Simulation summary

According to SCAN, anatase-type zirconia has a unit cell volume (Z = 4) of 171.9 Å³. According to r2SCAN, TiCo (Pm-3m, no. 221) (remark: not the ground state) has a unit cell volume (Z = 1) of 26.66 Å³. According to r2SCAN, Zn5BeGa2Al10O24 (C2) has a unit cell volume (Z = 2) of 786.2 Å³. At the PBEsol level, Ti3VN2 (Imma, no. 74) shows a unit cell volume (24 atoms) of 278.3 Å³.